When Co1 N2 Ti4 in Cmcm, orthorhombic is calculated with r2SCAN+rVV10 (remark: the magnetic order is undecided), the largest atomic moment is 0.71 μB, the magnetisation is 0.00 T, the size of the spin polarisation at Fermi level is 0.00 % and the lead of parallel spins over the best other order is -5 meV per magnetic atom. We ran r2SCAN on Hg7 S2 Te5 in R3m, rhombohedral (at 0.5 GPa) and found that its change in volume is -1.118 %. We ran r2SCAN on C2 Hf3 N1 (001) in Immm, orthorhombic (outermost layer half a plane of HfN, subsurface HfC) and found that its work function is 2.4 eV. We ran BLYP on green phase BaDy2CuO5 and found that its static permittivity is 24. In the lab, BaDy2CuO5 (Pnma) shows a static permittivity of 14.9 (ceramic, microwave frequency).